| Formula | Space group | Theory | Remark | Result | measured |
|---|---|---|---|---|---|
| AlMnO5P | P21/c | r2SCAN+U | - | E_hull 0.0 meV per atom; volumetric mass density 3.05 g/cm^3 | - |
| AgBr3Ra | C2/m | r2SCAN+rVV10 | - | E_hull 61 meV per atom; cohesive energy 3.48 eV per atom; volumetric mass density 5.55 g/cm^3; DFT+SOC formation energy -1.614 eV per atom | - |
| Br7Pd2Rb3 | I4/mmm | r2SCAN+rVV10 | - | E_hull 0.0 meV per atom; cohesive energy 3.04 eV per atom; volumetric mass density 4.67 g/cm^3 | - |
| ordered Sr0.5Ca0.5ZnF4 | I-4 | r²SCAN | - | E_hull 20 meV per atom; cohesive energy 4.55 eV per atom; volumetric mass density 4.21 g/cm^3 | - |
| AgF6Rb2Y | P21/c | r²SCAN | - | E_hull 39 meV per atom; cohesive energy 4.57 eV per atom; volumetric mass density 4.32 g/cm^3 | - |
| AtCl2CsCu2 | P21/m | r2SCAN+rVV10 | - | E_hull 0.0 meV per atom; volumetric mass density 5.33 g/cm^3; DFT+SOC formation energy -0.989 eV per atom | - |
| SrZn(OH)4·H2O | P-1 | r²SCAN | - | E_hull 0.0 meV per atom; cohesive energy 3.93 eV per atom; volumetric mass density 3.06 g/cm^3 | - |
| AcHf2LiN4 | Cmcm | r²SCAN | - | E_hull 0.0 meV per atom; cohesive energy 6.30 eV per atom; volumetric mass density 10.53 g/cm^3; DFT+SOC formation energy -1.671 eV per atom | - |
| monoclinic As2Se3 | - | r2SCAN+rVV10 | - | E_hull 0.0 meV per atom; cohesive energy 2.98 eV per atom; volumetric mass density 4.91 g/cm^3 | density = 4.85 g/cm³ (monoclinic, single crystal, 293 K); As2Se3 (phase not stated): cohesive energy = 2.93 eV per atom (heats of formation) |
| AgO6Pm3 | P-1 | r²SCAN | 4f levels left out | E_hull 0.0 meV per atom; volumetric mass density 7.21 g/cm^3 | - |
| F8Fe5O4 | Cmmm | r2SCAN+U | - | E_hull 63 meV per atom; volumetric mass density 4.28 g/cm^3 | - |
| IrO6Sr2Zn | P-1 | r²SCAN | - | E_hull 0.0 meV per atom; cohesive energy 4.93 eV per atom; volumetric mass density 7.11 g/cm^3; DFT+SOC formation energy -2.017 eV per atom | - |
| GdLuCu2O2Te2 | P4mm | r²SCAN | - | E_hull 52 meV per atom; cohesive energy 5.26 eV per atom; volumetric mass density 8.39 g/cm^3; DFT+SOC formation energy -1.954 eV per atom | - |
| Cu6CrO8 | Fm-3m | r2SCAN+U | - | E_hull 118 meV per atom; volumetric mass density 5.07 g/cm^3 | - |
| CoSbS | Pca21 | r²SCAN | - | E_hull 29 meV per atom; cohesive energy 3.75 eV per atom; volumetric mass density 7.09 g/cm^3; DFT+SOC formation energy -0.339 eV per atom | density = 7.02 g/cm³ (willyamite) |
| Cl6Cs2HgMo | R-3m | r2SCAN+U+rVV10 | - | E_hull 105 meV per atom; volumetric mass density 4.18 g/cm^3; DFT+SOC formation energy -1.528 eV per atom | - |